Within PBE, half-Heusler lanthanum platinum bismuthide is found to have a total magnetic moment of 0.00 μB/formula unit.

Within PBE, Ru<sub>9</sub>Hg<sub>3</sub>B<sub>2</sub>C in No. 164 (remark: another spin order may be lower) is found to have a total spin moment of 4.78 μB per formula unit.

Within r²SCAN+U, Ba2FeScO5 in Cmc21 is found to have a net magnetic moment of 0.00 μB per formula unit.

Within r²SCAN+U, the copper scandium oxide Cu<sub>4</sub>Sc<sub>4</sub>O<sub>9</sub> in No. 11 is found to have a total spin moment of 0.00 μB/formula unit.